First-principles data

At the DFT-r2SCAN level, the point defect Ag_Bi⁰ in Pd6AgBi (space group P4/mmm, No. 123) (32-atom cell) shows an average nearest-neighbor outward relaxation at the defect site of -0.025 Å and a maximum change in position of a host atom of 0.033 Å.
At the DFT-r2SCAN level, MnCo3H4 (space group Pm-3m) shows a volume of 6.5 A^3/atom.
According to DFT-r2SCAN, rhombohedral alite (tricalcium silicate) has a static k value of 13.2.
At the r2SCAN + spin-orbit coupling level, electrons in Sr2CuZn2P3 (space group P63/mmc) (remark: The undoped crystal's own electrons and holes change the coefficient by 10 μV/K or more up to 10¹⁹ per cm³ at 600 K and up to 10²⁰ at 900 K, and the second set's often at heavier doping and lower temperature too. Those values, of which some even have their sign reversed, hang on the gap, and on giving electrons and holes the same relaxation time. r2SCAN usually makes a gap too narrow. HSE06 gives these bands a gap of 0.81 eV) shows a Seebeck coefficient (1e+19 cm⁻³ doping, 900 K) of -88 μV/K, a Seebeck coefficient (1e+20 cm⁻³ doping, 900 K) of -295 μV/K and a Seebeck coefficient (1e+21 cm⁻³ doping, 900 K) of -150 μV/K.